First-principles data

crystal; space group; functional; result
Rb2LiVI6; C2/m; r2SCAN+U+rVV10; net spin moment 0.00 μB per atom
Ag₂RhSr₄; C2/m, No. 12; r²SCAN; "unscreened Drude plasma frequency ħω_p 2.96 eV; lowest of the three principal unscreened plasma energies 2.73 eV; first (lowest) plasmon energy 7.63 eV; negative of the ratio of the real to the imaginary part of the permittivity at 633 nm 0.59; absorptance averaged over the solar spectrum in the opaque limit 41 %; T_vis of a 10 nm film 44 %"
Al₅Ru₄Fe; P4/mmm, No. 123; r²SCAN; maximum sphere-projected spin moment 2.50 μ_B
IrNi₃O₆; R3, No. 146; r²SCAN; "largest site-resolved magnetic moment 1.37 μ_B; μ_0M_s 0.36 T"